[r2SCAN] Ba3Zn2Sn3 (Cmcm, no. 63): bulk resistivity times mean free path along the axis where the product is largest = 106 ×10⁻¹⁶ Ω m²
[r2SCAN] Fe5As (C2/m, no. 12): bulk resistivity times mean free path along the axis where the product is largest = 15.7 ×10⁻¹⁶ Ω m², spin polarization of the current = 71 %
[r2SCAN] Mg15Sn (P-6m2, no. 187): bulk resistivity times mean free path along the axis where the product is largest = 14.7 ×10⁻¹⁶ Ω m²
[r2SCAN] CaNi (Pnma, no. 62): bulk resistivity times mean free path along the axis where the product is largest = 45.7 ×10⁻¹⁶ Ω m²
[r2SCAN] Hf3ZrCo4 (R-3m): bulk resistivity times mean free path along the axis where the product is largest = 15.1 ×10⁻¹⁶ Ω m², spin polarization of the current = 49 %
[r2SCAN] Ta6Fe5Co (Immm): bulk resistivity times mean free path along the axis where the product is largest = 12.9 ×10⁻¹⁶ Ω m², spin polarization of the current = 41 %
[r2SCAN+rVV10] Sr3CaLa2Te6 (C2/m, no. 12): bulk resistivity times mean free path along the axis where the product is largest = 42.4 ×10⁻¹⁶ Ω m²
[r2SCAN] Zr4Ga5Al (P4/m, no. 83): bulk resistivity times mean free path along the axis where the product is largest = 21.0 ×10⁻¹⁶ Ω m²
[r2SCAN] SrPt2Ge2 (P4/nmm, no. 129): bulk resistivity times mean free path along the axis where the product is largest = 50.5 ×10⁻¹⁶ Ω m²
[r2SCAN] Pd8Ge2Si (C2/m, no. 12): bulk resistivity times mean free path along the axis where the product is largest = 21.5 ×10⁻¹⁶ Ω m²
[r2SCAN] GdNi3 (R-3m, no. 166): bulk resistivity times mean free path along the axis where the product is largest = 19.3 ×10⁻¹⁶ Ω m², spin polarization of the current = -8 %
[r2SCAN] Rb3Cu8Se6 (C2/m, no. 12): bulk resistivity times mean free path along the axis where the product is largest = 483 ×10⁻¹⁶ Ω m²
[r2SCAN] CaCu4As3 (P4/mmm, no. 123): bulk resistivity times mean free path along the axis where the product is largest = 21.8 ×10⁻¹⁶ Ω m²
[r2SCAN] Ti6GaC4 (Cmcm, no. 63): bulk resistivity times mean free path along the axis where the product is largest = 25.1 ×10⁻¹⁶ Ω m²
[r2SCAN] Zr2NiCu3Si4 (P-4m2): bulk resistivity times mean free path along the axis where the product is largest = 17.7 ×10⁻¹⁶ Ω m²
[r2SCAN] HfZrCo2 (P4/mmm, no. 123): bulk resistivity times mean free path along the axis where the product is largest = 13.8 ×10⁻¹⁶ Ω m², spin polarization of the current = 51 %